Q: What does r2SCAN+rVV10 give for Nd₂SiP [Cmcm]?
A: The density is 5.76 g/cm³, the energy above competing phases is 10 meV/atom and the states at Fermi level is 0.32 per eV per atom.

Task: estimate the r²SCAN result for YRh(BO₃)₂ [R-3].
Answer: density 4.93 g/cm³, energy above competing phases 32 meV/atom and cohesive energy 6.43 eV/atom

Task: estimate the r²SCAN result for Sc₅Hf₆N₁₂ [Cmcm].
Answer: density 9.06 g/cm³, energy above competing phases 14 meV/atom, cohesive energy 7.09 eV/atom and states at Fermi level 0.13 per eV per atom

Task: estimate the r2SCAN+rVV10 result for Ge₂SiP₄ [C2/m].
Answer: density 3.24 g/cm³, energy above competing phases 30 meV/atom and cohesive energy 3.93 eV/atom